Q: What does Boltzmann equation in the hybrid HSE06 give for MgCr2S4 [C2/m] (temperature: 300, grain: 50)?
A: The mode-averaged relative phonon linewidth ⟨Γ/ω⟩ (HSE06 + BTE, 300 K) is 0.93 % and the off-diagonal share of the lattice thermal conductivity at 300 K in an HSE06 BTE calculation is 1.74 %.

Q: What does DFT (r2SCAN) give for SmPS4 [I41/acd] (remark: 4f levels left out)?
A: The energy above the hull (EAH) is 0.0 meV per atom and the D_calc is 3.61 g/cc.

Q: What does PET-MAD-S 1.6 (machine-learned potential) give for InGa2AlSb4 [R3m]?
A: The ΔEf is -0.23 eV per atom.

Task: estimate the DFT (PBEsol) result for LiGaS2 [P-4m2].
Answer: εs 8.0

Q: What does DFT (LDA) give for ZnScS2 [R-3m]?
A: The density of electronic states g(E) within roughly 0.2 eV on either side of the Fermi level is 0.538 states/eV per atom and the Fermi velocity averaged over the Fermi surface is 3.223 10⁵ m/s.

Q: What does DFT (r2SCAN) give for CuAuF5 [P-1]?
A: The energy above the hull (EAH) is 0.0 meV per atom, the atomization energy per atom is 3.14 eV per atom, the D_calc is 6.16 g/cc and the energy of formation including the spin-orbit interaction is -1.486 eV per atom.

Task: estimate the hybrid DFT (HSE06) result for Pb2Cd2S3Te [Pm].
Answer: cell length a 7.429 Å, b 4.313 Å, c lattice constant 7.644 Å, D_calc 5.858 g/cc, average nearest-neighbor distance 2.624 Å and β (conventional cell) 92.91 °

Q: What does r2SCAN+rVV10 with HSE06 band edges give for the zirconium self-interstitial in Zr3Sn2Se8 [C2/m] (remark: further charges may be stable)?
A: The E(+1/0) - E_VBM is 0.90 eV and the E_CBM - E(+1/0) is 0.00 eV.

Q: What does HSE06 with spin–orbit coupling give for p-type carriers in Ti(PO4)F [C2/c]?
A: The S at carrier concentration 1e+18 cm⁻³ and T = 600 K is 818 μV/K, the S at carrier concentration 1e+19 cm⁻³ and T = 600 K is 619 μV/K, the S at carrier concentration 1e+20 cm⁻³ and T = 600 K is 421 μV/K and the S at carrier concentration 1e+21 cm⁻³ and T = 600 K is 224 μV/K.

Q: What does r2SCAN+rVV10 give for CaSn(H2PO2)6 [R-3]?
A: The effective mass of electrons in the (001) plane is 6.2 m_e and the electron effective mass along [001] is 2.4 m_e.

Q: What does PET-OMat-S (machine-learned potential) give for a neutral cobalt-on-aluminum antisite defect in Sc2Co3Al [R-3m] (24-atom cell, μi = μi(pure element))?
A: The formation enthalpy is 0.57 eV.

Task: estimate the r2SCAN+rVV10 result for BaAgAuSnSe4 [C2].
Answer: phonon contribution to the Helmholtz free energy (T = 50 K) 19 meV per atom, phonon contribution to the Helmholtz free energy (T = 100 K) 11 meV per atom, phonon contribution to the Helmholtz free energy (T = 200 K) -20 meV per atom, phonon contribution to the Helmholtz free energy (T = 298 K) -62 meV per atom, phonon contribution to the Helmholtz free energy (T = 600 K) -235 meV per atom and phonon contribution to the Helmholtz free energy (T = 1000 K) -525 meV per atom

Task: estimate the DFT (r2SCAN) result for WNi6Sb [Pmm2].
Answer: reflectivity at 450 nm 61 %, reflectivity at 550 nm 60 %, reflectivity at 633 nm 60 % and reflectivity at 650 nm 61 %

Q: What does DFT (r2SCAN) give for Sc3NiPd2Al3 [P-62m]?
A: The reflectivity at 450 nm is 55 %, the reflectivity at 550 nm is 52 %, the reflectivity at 633 nm is 54 % and the reflectivity at 650 nm is 54 %.

Q: What does DFT (r2SCAN) give for zircon-type YVO4 (T/K = 600)?
A: The Λ_median of heat-carrying phonons is 10 nm, the median vg (heat carriers) is 3.4 km/s and the thermal-conductivity-weighted median phonon lifetime is 2.6 ps.

Q: What does DFT (r2SCAN) give for CaCrF6 [R-3m] (fixed SrCrF6 cell) (remark: doubtful: the run may have ended in a false, metastable or unconverged electronic or spin state)?
A: The lowest zone-center optical phonon frequency (negative if imaginary) is -727.4 1/cm.

Q: What does DFT (r2SCAN) give for Sc4As3S [Cmmm]?
A: The room-temperature resistivity is 17.0 μΩ·cm.

Task: estimate the r2SCAN+rVV10 result for Fr5InCl6 [C2/m].
Answer: energy above the hull (EAH) 80 meV per atom, D_calc 4.79 g/cc and energy of formation including the spin-orbit interaction -1.992 eV per atom

Q: What does DFT (r2SCAN) give for Hf4NiIr [I422]?
A: The calculated band gap is 0.00 eV.

Task: estimate the r2SCAN+rVV10 result for Zn2SiTe4 [I-4].
Answer: mean atomic volume 29.1 Å³ per atom

Task: estimate the r2SCAN with spin–orbit coupling result for p-type carriers in Ba3CaSb2O9 [C2/c] (remark: The holes are so heavy that they may hop rather than move in bands, which the calculation assumes).
Answer: (PF/τ)_max (300 K) 8.9 ×10¹⁰ W/(m K² s) and (PF/τ)_max (600 K) 12 ×10¹⁰ W/(m K² s)

Q: What does DFT (r2SCAN) give for Ba4Sm2Cu2O9 [P-4n2] (remark: has imaginary modes)?
A: The softest phonon mode frequency (negative if unstable) is -18 1/cm, the maximum phonon frequency is 624 1/cm and the ωLO,max at Γ is 624 1/cm.

Q: What does mBJ give for ZnHgSn2O6 [R3]?
A: The calculated band gap is 1.91 eV.

Task: estimate the DFT (r2SCAN) result for Ca4HgSn2 [R-3m].
Answer: first-neighbor distance r(Ca–Sn) 3.25 Å and first-neighbor distance r(Ca–Hg) 3.27 Å